Mg2Ir5B2As (space group P4/mbm), electrons by r²SCAN + SOC (remark: The undoped crystal's own electrons and holes change the coefficient by 10 μV/K or more up to 10²¹ per cm³ at 300 K, up to 10²¹ at 600 K and up to 10²¹ at 900 K, and the second set's often at heavier doping and lower temperature too. Those values hang on the overlap, and on giving electrons and holes the same relaxation time. r2SCAN can close a real gap) -> thermoelectric power (TEP) at 600 K with doping of 1e+18 per cubic centimetre -5 μV/K, thermoelectric power (TEP) at 600 K with doping of 1e+19 per cubic centimetre -5 μV/K, thermoelectric power (TEP) at 600 K with doping of 1e+20 per cubic centimetre -5 μV/K, thermoelectric power (TEP) at 600 K with doping of 1e+21 per cubic centimetre -4 μV/K
orthorhombic SrZnO₂ (strontium zincate) (space group Pna2₁), free holes by r²SCAN + SOC (remark: The holes are so heavy that they may hop rather than move in bands, which the calculation assumes) -> thermoelectric power (TEP) at 600 K with doping of 1e+18 per cubic centimetre 860 μV/K, thermoelectric power (TEP) at 600 K with doping of 1e+19 per cubic centimetre 662 μV/K, thermoelectric power (TEP) at 600 K with doping of 1e+20 per cubic centimetre 464 μV/K, thermoelectric power (TEP) at 600 K with doping of 1e+21 per cubic centimetre 266 μV/K
monoclinic Sr₆Se₅S (space group C2/m), n-type conduction by HSE06 + SOC -> thermoelectric power (TEP) at 600 K with doping of 1e+18 per cubic centimetre -577 μV/K, thermoelectric power (TEP) at 600 K with doping of 1e+19 per cubic centimetre -380 μV/K, thermoelectric power (TEP) at 600 K with doping of 1e+20 per cubic centimetre -191 μV/K, thermoelectric power (TEP) at 600 K with doping of 1e+21 per cubic centimetre -53 μV/K
AgAlGeO4 (space group I-4), holes by HSE06 + SOC -> thermoelectric power (TEP) at 600 K with doping of 1e+18 per cubic centimetre 826 μV/K, thermoelectric power (TEP) at 600 K with doping of 1e+19 per cubic centimetre 628 μV/K, thermoelectric power (TEP) at 600 K with doping of 1e+20 per cubic centimetre 429 μV/K, thermoelectric power (TEP) at 600 K with doping of 1e+21 per cubic centimetre 230 μV/K
tetragonal Ba₂Zn₃As₂O₂ (space group I4/mmm), free holes by r²SCAN + SOC (remark: The undoped crystal's own electrons and holes change the coefficient by 10 μV/K or more up to 10¹⁸ per cm³ at 600 K and up to 10¹⁹ at 900 K, and the second set's often at heavier doping and lower temperature too. Those values, of which some even have their sign reversed, hang on the gap, and on giving electrons and holes the same relaxation time. r2SCAN usually makes a gap too narrow. HSE06 gives these bands a gap of 0.96 eV) -> thermoelectric power (TEP) at 600 K with doping of 1e+18 per cubic centimetre 503 μV/K, thermoelectric power (TEP) at 600 K with doping of 1e+19 per cubic centimetre 371 μV/K, thermoelectric power (TEP) at 600 K with doping of 1e+20 per cubic centimetre 200 μV/K, thermoelectric power (TEP) at 600 K with doping of 1e+21 per cubic centimetre 75 μV/K
hexagonal BaTaSe₃ (space group P6₃/mmc), free holes by r²SCAN + SOC (remark: The undoped crystal's own electrons and holes change the coefficient by 10 μV/K or more up to 10²¹ per cm³ at 300 K, up to 10²¹ at 600 K and up to 10²¹ at 900 K, and the second set's often at heavier doping and lower temperature too. Those values, of which some even have their sign reversed, hang on the overlap, and on giving electrons and holes the same relaxation time. r2SCAN can close a real gap) -> thermoelectric power (TEP) at 600 K with doping of 1e+18 per cubic centimetre 4 μV/K, thermoelectric power (TEP) at 600 K with doping of 1e+19 per cubic centimetre 4 μV/K, thermoelectric power (TEP) at 600 K with doping of 1e+20 per cubic centimetre 3 μV/K, thermoelectric power (TEP) at 600 K with doping of 1e+21 per cubic centimetre -4 μV/K
rock-salt caesium hydride (space group Fm3̄m), free holes by r²SCAN + SOC -> thermoelectric power (TEP) at 600 K with doping of 1e+18 per cubic centimetre 670 μV/K, thermoelectric power (TEP) at 600 K with doping of 1e+19 per cubic centimetre 472 μV/K, thermoelectric power (TEP) at 600 K with doping of 1e+20 per cubic centimetre 278 μV/K, thermoelectric power (TEP) at 600 K with doping of 1e+21 per cubic centimetre 114 μV/K
orthorhombic Ca₂Ta₂O₇ (calcium pyrotantalate) (space group Cmc2₁), free holes by r²SCAN + SOC -> thermoelectric power (TEP) at 600 K with doping of 1e+18 per cubic centimetre 760 μV/K, thermoelectric power (TEP) at 600 K with doping of 1e+19 per cubic centimetre 562 μV/K, thermoelectric power (TEP) at 600 K with doping of 1e+20 per cubic centimetre 364 μV/K, thermoelectric power (TEP) at 600 K with doping of 1e+21 per cubic centimetre 172 μV/K
monoclinic K₂Cu₂ThS₄ (space group C2/m), free holes by HSE06 + SOC -> thermoelectric power (TEP) at 600 K with doping of 1e+18 per cubic centimetre 658 μV/K, thermoelectric power (TEP) at 600 K with doping of 1e+19 per cubic centimetre 460 μV/K, thermoelectric power (TEP) at 600 K with doping of 1e+20 per cubic centimetre 262 μV/K, thermoelectric power (TEP) at 600 K with doping of 1e+21 per cubic centimetre 74 μV/K
hexagonal Ba₃InB₉O₁₈ (space group P6₃/m), n-type conduction by r²SCAN + SOC -> thermoelectric power (TEP) at 600 K with doping of 1e+18 per cubic centimetre -514 μV/K, thermoelectric power (TEP) at 600 K with doping of 1e+19 per cubic centimetre -318 μV/K, thermoelectric power (TEP) at 600 K with doping of 1e+20 per cubic centimetre -134 μV/K
SrSeO3 (space group Pnma), holes by r²SCAN + SOC -> thermoelectric power (TEP) at 600 K with doping of 1e+18 per cubic centimetre 790 μV/K, thermoelectric power (TEP) at 600 K with doping of 1e+19 per cubic centimetre 592 μV/K, thermoelectric power (TEP) at 600 K with doping of 1e+20 per cubic centimetre 393 μV/K, thermoelectric power (TEP) at 600 K with doping of 1e+21 per cubic centimetre 196 μV/K
Sr3AgSbO6 (space group R-3c), holes by HSE06 + SOC -> thermoelectric power (TEP) at 600 K with doping of 1e+18 per cubic centimetre 798 μV/K, thermoelectric power (TEP) at 600 K with doping of 1e+19 per cubic centimetre 600 μV/K, thermoelectric power (TEP) at 600 K with doping of 1e+20 per cubic centimetre 402 μV/K, thermoelectric power (TEP) at 600 K with doping of 1e+21 per cubic centimetre 202 μV/K
InAl7N8 (space group Cm), holes by r²SCAN + SOC -> thermoelectric power (TEP) at 600 K with doping of 1e+18 per cubic centimetre 794 μV/K, thermoelectric power (TEP) at 600 K with doping of 1e+19 per cubic centimetre 596 μV/K, thermoelectric power (TEP) at 600 K with doping of 1e+20 per cubic centimetre 400 μV/K, thermoelectric power (TEP) at 600 K with doping of 1e+21 per cubic centimetre 214 μV/K
rhombohedral ZrNb₃O₆ (space group R3̄), free holes by HSE06 + SOC -> thermoelectric power (TEP) at 600 K with doping of 1e+18 per cubic centimetre 702 μV/K, thermoelectric power (TEP) at 600 K with doping of 1e+19 per cubic centimetre 504 μV/K, thermoelectric power (TEP) at 600 K with doping of 1e+20 per cubic centimetre 307 μV/K, thermoelectric power (TEP) at 600 K with doping of 1e+21 per cubic centimetre 119 μV/K
KMgPO4·H2O (space group Pmn21), holes by HSE06 + SOC (remark: The holes are so heavy that they may hop rather than move in bands, which the calculation assumes) -> thermoelectric power (TEP) at 600 K with doping of 1e+18 per cubic centimetre 917 μV/K, thermoelectric power (TEP) at 600 K with doping of 1e+19 per cubic centimetre 719 μV/K, thermoelectric power (TEP) at 600 K with doping of 1e+20 per cubic centimetre 520 μV/K, thermoelectric power (TEP) at 600 K with doping of 1e+21 per cubic centimetre 322 μV/K
rhombohedral MgNiF₆ (space group R3̄), n-type conduction by HSE06 + SOC (remark: The electrons are so heavy that they may hop rather than move in bands, which the calculation assumes) -> thermoelectric power (TEP) at 600 K with doping of 1e+18 per cubic centimetre -861 μV/K, thermoelectric power (TEP) at 600 K with doping of 1e+19 per cubic centimetre -663 μV/K, thermoelectric power (TEP) at 600 K with doping of 1e+20 per cubic centimetre -464 μV/K, thermoelectric power (TEP) at 600 K with doping of 1e+21 per cubic centimetre -266 μV/K
cubic zirconium pyrovanadate (space group Pa3̄), free holes by r²SCAN + SOC (remark: The holes are so heavy that they may hop rather than move in bands, which the calculation assumes) -> thermoelectric power (TEP) at 600 K with doping of 1e+18 per cubic centimetre 809 μV/K, thermoelectric power (TEP) at 600 K with doping of 1e+19 per cubic centimetre 610 μV/K, thermoelectric power (TEP) at 600 K with doping of 1e+20 per cubic centimetre 412 μV/K, thermoelectric power (TEP) at 600 K with doping of 1e+21 per cubic centimetre 209 μV/K
ZrP2O6F2 (space group P-3m1), electrons by r²SCAN + SOC -> thermoelectric power (TEP) at 600 K with doping of 1e+18 per cubic centimetre -654 μV/K, thermoelectric power (TEP) at 600 K with doping of 1e+19 per cubic centimetre -456 μV/K, thermoelectric power (TEP) at 600 K with doping of 1e+20 per cubic centimetre -260 μV/K, thermoelectric power (TEP) at 600 K with doping of 1e+21 per cubic centimetre -85 μV/K
monoclinic CaAl₂TiO₆ (space group C2/c), free holes by r²SCAN + SOC (remark: The holes are so heavy that they may hop rather than move in bands, which the calculation assumes) -> thermoelectric power (TEP) at 600 K with doping of 1e+18 per cubic centimetre 814 μV/K, thermoelectric power (TEP) at 600 K with doping of 1e+19 per cubic centimetre 616 μV/K, thermoelectric power (TEP) at 600 K with doping of 1e+20 per cubic centimetre 417 μV/K, thermoelectric power (TEP) at 600 K with doping of 1e+21 per cubic centimetre 220 μV/K
tetragonal Sr₆N₂Te₃ (space group I4/mmm), n-type conduction by HSE06 + SOC -> thermoelectric power (TEP) at 600 K with doping of 1e+18 per cubic centimetre -596 μV/K, thermoelectric power (TEP) at 600 K with doping of 1e+19 per cubic centimetre -398 μV/K, thermoelectric power (TEP) at 600 K with doping of 1e+20 per cubic centimetre -208 μV/K, thermoelectric power (TEP) at 600 K with doping of 1e+21 per cubic centimetre -48 μV/K
monoclinic YSiF₇ (space group P2₁), free holes by HSE06 + SOC (remark: The holes are so heavy that they may hop rather than move in bands, which the calculation assumes) -> thermoelectric power (TEP) at 600 K with doping of 1e+18 per cubic centimetre 905 μV/K, thermoelectric power (TEP) at 600 K with doping of 1e+19 per cubic centimetre 707 μV/K, thermoelectric power (TEP) at 600 K with doping of 1e+20 per cubic centimetre 508 μV/K, thermoelectric power (TEP) at 600 K with doping of 1e+21 per cubic centimetre 312 μV/K
Ba3PdAl10O20 (space group C2/m), holes by HSE06 + SOC -> thermoelectric power (TEP) at 600 K with doping of 1e+18 per cubic centimetre 718 μV/K, thermoelectric power (TEP) at 600 K with doping of 1e+19 per cubic centimetre 519 μV/K, thermoelectric power (TEP) at 600 K with doping of 1e+20 per cubic centimetre 319 μV/K, thermoelectric power (TEP) at 600 K with doping of 1e+21 per cubic centimetre 109 μV/K
orthorhombic YBO₂Se (space group Cmc2₁), n-type conduction by HSE06 + SOC -> thermoelectric power (TEP) at 600 K with doping of 1e+18 per cubic centimetre -680 μV/K, thermoelectric power (TEP) at 600 K with doping of 1e+19 per cubic centimetre -482 μV/K, thermoelectric power (TEP) at 600 K with doping of 1e+20 per cubic centimetre -286 μV/K, thermoelectric power (TEP) at 600 K with doping of 1e+21 per cubic centimetre -114 μV/K
tetragonal SrCuSeF (space group P4/nmm), n-type conduction by HSE06 + SOC -> thermoelectric power (TEP) at 600 K with doping of 1e+18 per cubic centimetre -424 μV/K, thermoelectric power (TEP) at 600 K with doping of 1e+19 per cubic centimetre -232 μV/K, thermoelectric power (TEP) at 600 K with doping of 1e+20 per cubic centimetre -82 μV/K
tetragonal CaAg₂SiTe₄ (space group I4̄2m), n-type conduction by r²SCAN + SOC -> thermoelectric power (TEP) at 600 K with doping of 1e+18 per cubic centimetre -611 μV/K, thermoelectric power (TEP) at 600 K with doping of 1e+19 per cubic centimetre -414 μV/K, thermoelectric power (TEP) at 600 K with doping of 1e+20 per cubic centimetre -225 μV/K, thermoelectric power (TEP) at 600 K with doping of 1e+21 per cubic centimetre -87 μV/K
orthorhombic TaCoGe (space group Pnma), n-type conduction by HSE06 + SOC -> thermoelectric power (TEP) at 600 K with doping of 1e+18 per cubic centimetre 8 μV/K, thermoelectric power (TEP) at 600 K with doping of 1e+19 per cubic centimetre 8 μV/K, thermoelectric power (TEP) at 600 K with doping of 1e+20 per cubic centimetre 6 μV/K, thermoelectric power (TEP) at 600 K with doping of 1e+21 per cubic centimetre -16 μV/K
hexagonal SrNiO₃ (strontium nickelate) (space group P6₃mc), free holes by r²SCAN+U + SOC -> thermoelectric power (TEP) at 600 K with doping of 1e+18 per cubic centimetre 667 μV/K, thermoelectric power (TEP) at 600 K with doping of 1e+19 per cubic centimetre 469 μV/K, thermoelectric power (TEP) at 600 K with doping of 1e+20 per cubic centimetre 274 μV/K, thermoelectric power (TEP) at 600 K with doping of 1e+21 per cubic centimetre 109 μV/K
monoclinic TlHg₅Cl₁₁ (space group C2/m), free holes by HSE06 + SOC -> thermoelectric power (TEP) at 600 K with doping of 1e+18 per cubic centimetre 670 μV/K, thermoelectric power (TEP) at 600 K with doping of 1e+19 per cubic centimetre 472 μV/K, thermoelectric power (TEP) at 600 K with doping of 1e+20 per cubic centimetre 271 μV/K
tetragonal Pt₅TlAs (space group P4/mmm), n-type conduction by HSE06 + SOC -> thermoelectric power (TEP) at 600 K with doping of 1e+18 per cubic centimetre -3 μV/K, thermoelectric power (TEP) at 600 K with doping of 1e+19 per cubic centimetre -3 μV/K, thermoelectric power (TEP) at 600 K with doping of 1e+20 per cubic centimetre -4 μV/K, thermoelectric power (TEP) at 600 K with doping of 1e+21 per cubic centimetre -11 μV/K
monoclinic GeSiS₃ (space group P2₁/c), n-type conduction by HSE06 + SOC -> thermoelectric power (TEP) at 600 K with doping of 1e+18 per cubic centimetre -520 μV/K, thermoelectric power (TEP) at 600 K with doping of 1e+19 per cubic centimetre -324 μV/K, thermoelectric power (TEP) at 600 K with doping of 1e+20 per cubic centimetre -148 μV/K
orthorhombic BaCdS₂ (space group Pnma), n-type conduction by HSE06 + SOC -> thermoelectric power (TEP) at 600 K with doping of 1e+18 per cubic centimetre -441 μV/K, thermoelectric power (TEP) at 600 K with doping of 1e+19 per cubic centimetre -248 μV/K, thermoelectric power (TEP) at 600 K with doping of 1e+20 per cubic centimetre -96 μV/K
Y2SiO4(CO3) (space group P-1), electrons by HSE06 + SOC -> thermoelectric power (TEP) at 600 K with doping of 1e+18 per cubic centimetre -786 μV/K, thermoelectric power (TEP) at 600 K with doping of 1e+19 per cubic centimetre -588 μV/K, thermoelectric power (TEP) at 600 K with doping of 1e+20 per cubic centimetre -389 μV/K, thermoelectric power (TEP) at 600 K with doping of 1e+21 per cubic centimetre -188 μV/K